{"formula": "K3Bi2(BO3)3", "sg": "P21/c", "xc": "r²SCANh", "remark": "without LO-TO splitting", "highest phonon wavenumber at q = 0 (without LO–TO splitting) [cm^-1]": 1353}
{"formula": "Cl2 N3 S2 V1", "sg": "P-1", "xc": "r²SCAN+rVV10", "3p-projected electron count per Cl site in the occupied bands": 5.4, "centre of gravity of the occupied Cl 3p states with respect to the top of the valence band [eV]": -2.75}
{"formula": "Mg1 Zr8 (0 0 1) surface", "sg": "I4/mmm", "xc": "DFT-r2SCAN", "work function φ [eV]": 3.5}
{"formula": "ZrAgAuIn", "sg": "F-43m", "xc": "DFT-r2SCAN", "DOS(EF) (with SOC) [per eV per atom]": 0.36}
{"formula": "Ba2 In2 Sb4 Sr1", "sg": "C2/m", "xc": "r²SCAN+rVV10", "mean atomic volume [Å^3/atom]": 35}
{"formula": "Ge1 Mn3", "sg": "Pm-3n", "xc": "DFT-r2SCAN", "unscreened Drude plasma energy [eV]": 1.97, "first (lowest) plasmon energy [eV]": 18.12, "solar absorptance αs (opaque) [%]": 45, "visible transmittance T_vis at a film thickness of 10 nm [%]": 27, "average imaginary part of the interband relative permittivity (800–2500 nm)": 43}
{"formula": "AlTi4N2S", "sg": "P-6m2", "xc": "DFT-r2SCAN", "free-carrier plasma frequency [eV]": 3.58, "root mean square (RMS) electron velocity on the Fermi surface [×10⁵ m/s]": 3.30, "resistivity–mean free path product (ρλ) [×10⁻¹⁶ Ω m²]": 14.1, "minimum plasma frequency [eV]": 2.49, "largest principal plasma frequency [eV]": 4.01, "best-axis ρλ [×10⁻¹⁶ Ω m²]": 11.3}
{"formula": "Al1 Co1 Hf1 Ir1", "sg": "F-43m", "xc": "DFT-r2SCAN", "elastic tensor component C11 [GPa]": 291, "elastic tensor component C12 [GPa]": 152, "elastic tensor component C44 [GPa]": 115}
{"formula": "Ga2 Mg3 Zn2", "sg": "Immm", "xc": "DFT-r2SCAN", "remark": "metallic, and in good metals electrons carry most of the heat", "B/G ratio": 1.95, "speed of sound (longitudinal) [km s⁻¹]": 4.67, "transverse sound velocity [km s⁻¹]": 2.58, "mean sound velocity vm [km s⁻¹]": 2.87, "Debye characteristic temperature [K]": 326, "minimal lattice thermal conductivity (k_min) [W/(m·K)]": 0.80}
{"formula": "Fe2Si", "sg": "P-3m1", "xc": "DFT-r2SCAN", "mean coefficient of linear thermal expansion at 1000 K [ppm/°C]": 13.2, "mean coefficient of linear thermal expansion at 1300 K [ppm/°C]": 13.5}
{"formula": "Cu2 Pt1 Si1", "sg": "P4/nmm", "xc": "DFT-r2SCAN", "formation enthalpy [eV atom⁻¹]": -0.2}
{"formula": "Cl8 Co3 Na2", "sg": "R-3m", "xc": "DFT-HSE06", "theoretical band gap Eg [eV]": 4.3}
{"formula": "AgSn2Te3", "sg": "Immm", "xc": "r²SCAN+rVV10", "elastic tensor component C44 [GPa]": 14.4, "elastic tensor component C55 [GPa]": 32.1, "elastic tensor component C66 [GPa]": 16.6}
{"formula": "Cu5 Os1", "sg": "Cmmm", "case": "cell parameters taken from OsPt5", "xc": "DFT-HSE06", "softest optical mode frequency at q = 0 (negative if unstable) [cm^-1]": 90.93}
{"formula": "alpha-LiFeO2-type LiInO2", "xc": "DFT-r2SCAN", "E_above_hull [meV per atom]": 0.0, "E_coh [eV atom⁻¹]": 4.36, "crystallographic density Dx [g/cm^3]": 5.86}
{"formula": "B2 Ba1 Hf1 O6", "sg": "R-3c", "case": "antisite Hf on the Ba sublattice, optimal growth conditions for forming the defect", "xc": "r²SCAN with HSE06 band edges", "charge-state -4 formation energy (EF at the VB maximum) [eV]": 27.74}